Simulation summary

## Tl3Bi3US8 in R-3m
HSE results
theoretical minimum vertical gap between the valence and conduction bands: 1.26 eV

## La3Si2O8Cl in C2/c, no. 15, La vacancy (V_La) diffusion, ion charge: 3, path: the easiest
r2SCAN on a learned potential's paths results
diffusion barrier: 2.72 eV

## Sr3Zn9Al2 in Immm, no. 71
r²SCAN results
minimum Zn–Zn interatomic distance: 2.59 Å
shortest Zn–Al distance: 2.65 Å
shortest Sr–Zn distance: 3.15 Å

## BaAl2Te4 in P4/nbm, no. 125
GW (G0W0 from r2SCAN) results
theoretical VBM–CBM gap: 2.88 eV

## LaMgPd in P-62m, no. 189
r²SCAN results
percent a-axis strain at 1% volumetric strain: 0.39
relative change in cell parameter c (%) for a relative volume change of 1%: 0.22

## SrLaMgTaO6 in P2_1, no. 4
r²SCAN results
E_f: -3.41 eV atom⁻¹

## Ti5Ge3 in P63/mcm, Sr substituting for Ti (15-fold site), 1 in 20
r²SCAN results
near-Fermi-level density of states (DOS, window half-width ≈ 0.4 eV): 0.691 states/eV per atom

## GeMoO5 in Cmcm, no. 63
r2SCAN+U results
G: 76 GPa
elastic modulus: 204 GPa

## Li3Mg4Cu in P4/mmm, no. 123
r²SCAN results
reflectance trough wavelength: 520 nm
reflectance R(λ_dip): 69 %

## Zr3Ga7 in C2/m, no. 12
PET-OMat-S (machine-learned potential) results
Voigt–Reuss–Hill shear modulus: 54.39 GPa
Young's modulus E in the Hill approximation: 136.4 GPa
Voigt-Reuss-Hill Poisson ratio ν_VRH: 0.254
longitudinal wave velocity of the polycrystalline aggregate: 4.831 km s⁻¹
polycrystalline shear wave velocity: 2.773 km s⁻¹
elastic-constant Debye temperature T_D: 350.7 K

## Li2CdGeS3Te in Cm
MACE-MPA-0 (machine-learned potential) results
incompressibility: 31 GPa

## CaLaIrIn in Amm2, no. 38
r²SCAN results
V/N: 27.0 Å^3/atom

## film of indium phosphide (100) (F-43m) on zinc tin phosphide (100) (I-42d), coincidence cell 3
r2SCAN+rVV10 results
closest atomic contact across the interface: 2.33 Å

## Zn13Fe2S6Se9 in P1, no. 1, pair in the close arrangement
r2SCAN+rVV10 results
remark: doubtful: the reference from which the result counts may be unsound
defect–defect interaction energy (negative if attractive): 0.018 eV

## La2SiO4Se in Pbcm, O vacancy, site 8e at 0.23 0.58 0.03, in the growth that favours it most
r2SCAN with HSE06 band edges results
defect formation energy E^f for a mid-gap Fermi level: 1.06 eV

## BaSr4O5 in C2/m, no. 12
HSE results
high-frequency relative permittivity: 3.44
index of refraction (n): 1.86
birefringence: 0.002
below-bandgap Fresnel reflectance: 0.090
electronic part of the polarisability (α_el): 19.3 Å³ per formula unit

## Co2Pt in C2/m, no. 12, (11-2) face, Co2Pt-terminated, with Co2Pt beneath
r²SCAN results
vertical relaxation of surface platinum (negative towards the centre of the slab): 0.04 Å
vertical relaxation of surface cobalt (negative towards the centre of the slab): -0.11 Å

## C12H10CrO3S in P2_1, no. 4
r2SCAN+rVV10 results
E_hull: 277 meV per atom
atomisation energy per atom: 5.08 eV atom⁻¹
theoretical density: 1.68 g/cm3

## amorphous As40Te39Se21
r2SCAN+rVV10 results
remark: a learned potential made the glass
density (d): 5.092 g/cm3
Young's modulus E: 18.397 GPa
average number of nearest neighbors per atom: 2.440
mean bond distance: 2.578 Å
energy of formation ΔE_f: 0.066 eV atom⁻¹

## LiBr·H2O in Cmcm
r²SCAN results
electron effective mass for density of states calculations: 0.40 m₀
conduction-band effective DOS at 300 K: 6.3e+18 cm^-3
energy of the next conduction band above the lowest one: 1.66 eV
hole effective mass: 1.5 m₀
effective hole mass for density of states calculations: 3.9 m₀
effective density of states at the valence band edge at 300 K: 1.9e+20 cm^-3

## BaCuScS3 in Cmcm, Cu migration by the vacancy mechanism, charge: 1, path: the easiest
HSE06 on a learned potential's paths results
diffusion barrier: 1.99 eV

## Na5Tb4Si4O16F in I-4, no. 82
r²SCAN results
highest linear electro-optical (Pockels) coefficient: 0.30 pm/V
maximum n³r: 1.52 pm/V
largest electro-optic n³r normalised to the permittivity along the field: 0.13 pm/V

## PtSeS in P3m1, no. 156
r2SCAN+rVV10 results
average phonon frequency ⟨ω⟩: 207 cm-1
T_D derived from the average phonon frequency: 398 K
maximum phonon gap: 43 cm-1
zero-point vibrational energy (ZPVE): 38.6 meV per atom
constant-volume specific heat capacity at 298 K: 0.223 J/g·K

## KAlSbH in R3m, no. 160, (0001) biaxial strain, ε = -2%
WC results
strain energy: 5.510 meV per atom
average in-plane stress (σ_xx + σ_yy)/2 (tensile > 0): -1.812 GPa